| Formula | Symmetry | Method | Remark | Result |
|---|---|---|---|---|
| MoSeS | P-3m1 | r2SCAN+rVV10 | - | 300 K volume 19.67 Å^3/atom; theoretical density at a temperature of 300 K 5.82 g/cc; bulk modulus without zero-point or thermal effects 34 GPa; volumetric elastic modulus at 0 K 33 GPa; volumetric elastic modulus at room temperature 32 GPa; constant-pressure heat capacity at room temperature 66.0 J/(mol K) |
| MgZrP2 | R-3m, no. 166 | PET-OMAD-S (machine-learned potential) | - | lowest optical phonon frequency at Γ (imaginary shown as negative) 142.0 cm⁻¹; average linear thermal expansion coefficient at room temperature 11.83 ppm/°C; Grüneisen γ(300 K) 1.504; isobaric heat capacity at room temperature 92.12 J/(mol K); S at 298.15 K 111.72 J/(mol K) |
| Sc5Ti3N8 | R-3m, no. 166 | r2SCAN | - | constant-pressure heat capacity at room temperature 306 J/(mol K); specific heat c at room temperature 0.635 kJ/(kg K); electronic contribution to the heat capacity 3 J/(mol K) |
| La2CuSbS6 | P2_1/c, no. 14 | r2SCAN | - | convex hull distance ΔE_hull 74 meV atom⁻¹; energy of cohesion 4.55 eV per atom; total DOS at the Fermi energy 0.05 per eV per atom; γ_band 1.1 mJ/(mol K²); calculated density 4.92 g/cc; DFT+SOC formation energy -1.347 eV per atom |
| Sr3Pd3Au | C2/m, no. 12 | r2SCAN | - | convex hull distance ΔE_hull 76 meV atom⁻¹; energy of cohesion 3.64 eV per atom; total DOS at the Fermi energy 0.31 per eV per atom; γ_band 5.04 mJ/(mol K²); calculated density 7.03 g/cc; DFT+SOC formation energy -0.623 eV per atom |
| InGaPSb | P222_1, no. 17 | PET-OMAD-S (machine-learned potential) | - | lowest optical phonon frequency at Γ (imaginary shown as negative) 46.08 cm⁻¹; average linear thermal expansion coefficient at room temperature 5.272 ppm/°C; Grüneisen γ(300 K) 0.611; isobaric heat capacity at room temperature 93.56 J/(mol K); S at 298.15 K 146.08 J/(mol K) |
| Hf3Re2Zn | P4/mmm, no. 123 | r2SCAN | - | convex hull distance ΔE_hull 3 meV atom⁻¹; energy of cohesion 6.32 eV per atom; total DOS at the Fermi energy 0.58 per eV per atom; γ_band 8.22 mJ/(mol K²); calculated density 15.2 g/cc; DFT+SOC formation energy -0.366 eV per atom |
| La7Co2Ag2 | Imm2, no. 44 | r2SCAN | - | convex hull distance ΔE_hull 89 meV atom⁻¹; energy of cohesion 3.93 eV per atom; total DOS at the Fermi energy 0.99 per eV per atom; γ_band 25.6 mJ/(mol K²); calculated density 6.86 g/cc |
| ScRu2Ga2 | P4/mbm, no. 127 | r2SCAN | - | convex hull distance ΔE_hull 18 meV atom⁻¹; energy of cohesion 4.99 eV per atom; total DOS at the Fermi energy 0.33 per eV per atom; γ_band 3.90 mJ/(mol K²); calculated density 8.49 g/cc |
| amorphous Ge34Sb13S30Te23 | - | r2SCAN+rVV10 | a learned potential made the glass | lattice vibrational entropy at room temperature 4.79 k_B per atom; ZPVE 28.3 meV atom⁻¹ |
| MoPb2S4Se2 | P-3m1, no. 164 | PBEsol+DMFT | - | Sommerfeld parameter γ 18.180 mJ/(mol K²) |
| Mg4ZrTa3N8 | R-3m, no. 166 | r2SCAN | - | convex hull distance ΔE_hull 85 meV atom⁻¹; energy of cohesion 6.01 eV per atom; total DOS at the Fermi energy 0.23 per eV per atom; γ_band 8.5 mJ/(mol K²); calculated density 8.24 g/cc; DFT+SOC formation energy -1.340 eV per atom |
| EuZn11 | I4_1/amd, no. 141 | r2SCAN | - | convex hull distance ΔE_hull 0.0 meV atom⁻¹; energy of cohesion 1.77 eV per atom; total DOS at the Fermi energy 0.20 per eV per atom; γ_band 5.6 mJ/(mol K²); calculated density 7.73 g/cc |
| RhIn6 | P4/mmm, no. 123 | r2SCAN | - | convex hull distance ΔE_hull 82 meV atom⁻¹; energy of cohesion 2.98 eV per atom; total DOS at the Fermi energy 0.43 per eV per atom; γ_band 7.00 mJ/(mol K²); calculated density 7.84 g/cc |
| ZnInCrSe4 | Imma | r2SCAN | - | constant-volume heat capacity at 50 K 55.3 J/(mol K); constant-volume heat capacity at 100 K 116.9 J/(mol K); constant-volume heat capacity at 200 K 156.1 J/(mol K); constant-volume heat capacity at 298 K 165.9 J/(mol K); constant-volume heat capacity at 600 K 172.2 J/(mol K); constant-volume heat capacity at 1000 K 173.6 J/(mol K) |
| Ga4PAs3 | I-42m, no. 121 | PET-OMAD-S (machine-learned potential) | - | lowest optical phonon frequency at Γ (imaginary shown as negative) 72.23 cm⁻¹; average linear thermal expansion coefficient at room temperature 5.768 ppm/°C; Grüneisen γ(300 K) 0.670; isobaric heat capacity at room temperature 184.72 J/(mol K); S at 298.15 K 258.48 J/(mol K) |